| formula | symmetry | functional | result |
|---|---|---|---|
| ScMnNiGe2 | I-4m2 | DFT-r2SCAN | field gradient Vzz (Ge) -5.52 ×10²¹ V/m²; field gradient's asymmetry (Ge) 0.56; quadrupole coupling size (Ge) 26.1 MHz; highest NQR line (Ge) 4.24 MHz |
| ScTi | Pbcm | DFT-r2SCAN | field gradient Vzz (Sc) -2.10 ×10²¹ V/m²; field gradient's asymmetry (Sc) 0.40; quadrupole coupling size (Sc) 11.2 MHz; highest NQR line (Sc) 2.35 MHz; field gradient Vzz (Ti) 3.22 ×10²¹ V/m²; field gradient's asymmetry (Ti) 0.31 |
| PdTi4S8 | F-43m | DFT-r2SCAN | field gradient Vzz (Pd) 0.00 ×10²¹ V/m²; field gradient Vzz (Ti) 0.33 ×10²¹ V/m²; field gradient's asymmetry (Ti) 0.00; quadrupole coupling size (Ti) 1.98 MHz; highest NQR line (Ti) 0.425 MHz |
| Gd2RuPt | P4/mmm | DFT-r2SCAN | field gradient Vzz (Gd) 3.04 ×10²¹ V/m²; field gradient's asymmetry (Gd) 0.00; quadrupole coupling size (Gd) 93.3 MHz; highest NQR line (Gd) 46.7 MHz; field gradient Vzz (Ru) 3.51 ×10²¹ V/m²; field gradient's asymmetry (Ru) 0.00 |
| Cs2NaNpF6 | Fm-3m | r²SCAN+U | field gradient Vzz (Cs) 0.33 ×10²¹ V/m²; field gradient's asymmetry (Cs) 0.00; quadrupole coupling size (Cs) 0.027 MHz; highest NQR line (Cs) 0.006 MHz; field gradient Vzz (Na) 0.046 ×10²¹ V/m²; field gradient's asymmetry (Na) 0.00 |
| CdS2O6F2 | P-3 | r²SCAN+rVV10 | field gradient Vzz (O) 13.5 ×10²¹ V/m²; field gradient's asymmetry (O) 0.17; quadrupole coupling size (O) 8.38 MHz; highest NQR line (O) 2.50 MHz; field gradient Vzz (F) 24.6 ×10²¹ V/m²; field gradient's asymmetry (F) 0.00 |
| Ga14AlSn | P4/mmm | DFT-r2SCAN | field gradient Vzz (Al) 0.56 ×10²¹ V/m²; field gradient's asymmetry (Al) 0.00; quadrupole coupling size (Al) 1.99 MHz; highest NQR line (Al) 0.598 MHz; field gradient Vzz (Sn) 5.86 ×10²¹ V/m²; field gradient's asymmetry (Sn) 0.00 |
| Ag5Cr2F12 | C2/m | r²SCAN+U | field gradient Vzz (Cr) -7.07 ×10²¹ V/m²; field gradient's asymmetry (Cr) 0.38; quadrupole coupling size (Cr) 25.6 MHz; highest NQR line (Cr) 13.1 MHz |